According to r2SCAN+rVV10, tetragonal FePt(100) with a hexagonal Cr2AlC(0001) overlayer has a smallest cross-interface atomic separation of 2.38 Å.
According to r2SCAN+rVV10, cubic BaO(100) with a rock-salt HoAs(100) overlayer, coincidence cell 2 has a smallest cross-interface atomic separation of 2.08 Å and an interfacial dipole energy of 2.10 eV.
At the r2SCAN+rVV10 level, rhombohedral BaTiO3(11-20) with a hexagonal Sm(0001) overlayer shows a smallest cross-interface atomic separation of 2.25 Å and an interfacial dipole energy of -0.205 eV.
At the r2SCAN+rVV10 level, monoclinic ZrO2(110) with an orthorhombic PdF4(010) overlayer shows a smallest cross-interface atomic separation of 2.14 Å.
According to r2SCAN+rVV10, rock-salt MgO(100) with a pyrite-type PdSb2(100) overlayer has a smallest cross-interface atomic separation of 3.12 Å and an interfacial dipole energy of 0.24 eV.
At the r2SCAN+rVV10 level, β-Ag2MoO4(110) with a rhombohedral CuRhO2(10-14) overlayer shows a smallest cross-interface atomic separation of 1.79 Å.
At the r2SCAN+rVV10 level, Pm-3m Ba3SnO(110) on R3m MoS2(0001) shows a smallest cross-interface atomic separation of 3.05 Å and an interfacial dipole energy of -2.94 eV.
According to r2SCAN+rVV10, cubic CrN(100) with a tetragonal InGaAs2(001) [zincblende (100)] overlayer has a smallest cross-interface atomic separation of 1.98 Å.